TaAs (space group No. 109); PET-OMat-S (machine-learned potential); volume of the conventional unit cell: 141.1 Å³; number of atoms in the cell: 8; volume per atom: 17.64 Å³
YMo₃WCu₃O₁₂ (space group No. 148); HSE06 hybrid DFT; volume of the conventional unit cell (hexagonal axes): 657.4 Å³; number of formula units Z: 3
BaNi3 (space group R-3m); GGA-PBEsol; volume of the conventional unit cell (hexagonal axes): 224.1 Å³; number of atoms in the cell: 12
Ca₄GeSe₅ (space group No. 79); HSE06 hybrid DFT; volume of the conventional unit cell: 516.1 Å³; number of atoms in the cell: 20; volume per atom: 25.81 Å³
W₂TiSi₂C₅ (space group No. 156); PET-MAD-S 1.6 (machine-learned potential); volume of the conventional unit cell: 118.4 Å³; number of atoms in the cell: 10
CoAgCu₂ (space group No. 25); SevenNet-0 (machine-learned potential); volume of the conventional unit cell: 105.0 Å³; number of formula units Z: 2; volume per atom: 13.13 Å³
FeCo₅Ga₂ (space group No. 139); GGA-PBEsol; volume of the conventional unit cell: 180.6 Å³; number of formula units Z: 2
Li₆Bi₂O₇ (space group No. 14); r2SCAN meta-GGA; volume of the conventional unit cell (Z = 2): 347.7 Å³
ordered CaIn₀.₈Al₀.₂ (space group No. 123); PET-OMAD-S (machine-learned potential); volume of the conventional unit cell: 267.6 Å³; number of atoms in the cell: 10; volume per atom: 26.76 Å³
Be₂Ge (space group No. 225); SevenNet-0 (machine-learned potential); volume of the conventional unit cell (Z = 4): 161.3 Å³
Zr₂Nb₂C₃ (space group No. 12); r2SCAN+rVV10; volume of the conventional unit cell: 191.9 Å³; number of formula units Z: 2
Ti₃Ge₂ (space group No. 127); r2SCAN meta-GGA; volume of the conventional unit cell: 159.9 Å³; number of formula units Z: 2